DFT results

Within r2SCAN+D4, the O_i^× defect in In2Ga4P3Sb3 (Pmm2) (24 atoms per supercell, pure elements as reference) (remark: doubtful: it includes the strain energy of another functional's geometry) is found to have a ΔE_f of -1.9 eV.